Calculated properties

- monoclinic GeNb2O6 [Cc], point defect N_O, lattice site 4a (0.06 0.08 0.29), growth environment most favourable for its incorporation: r2SCAN with HSE06 band edges formation energy with Fermi level at valence band top (charge +1) 1.78 eV, formation energy with Fermi level at valence band top (charge 0) 2.41 eV, formation energy with Fermi level at valence band top (charge -1) 3.33 eV
- triclinic MoO12Se3Y2 [P-1], point defect Mo_i, growth conditions most conducive to defect formation: r2SCAN with HSE06 band edges formation energy with Fermi level at valence band top (charge +6) -3.15 eV, formation energy with Fermi level at valence band top (charge +1) 3.36 eV
- triclinic AsIn3Se6 [P-1], point defect Se_As, growth conditions most conducive to defect formation: r2SCAN+rVV10 with HSE06 band edges formation energy with Fermi level at valence band top (charge +1) 0.14 eV, formation energy with Fermi level at valence band top (charge -1) 1.69 eV
- monoclinic Bi2O10Te2W [C2/c], point defect Pb_Bi, growth conditions most conducive to defect formation: r2SCAN+rVV10 with HSE06 band edges (remark: further charges may be stable) formation energy with Fermi level at valence band top (charge 0) 1.32 eV, formation energy with Fermi level at valence band top (charge -1) 2.16 eV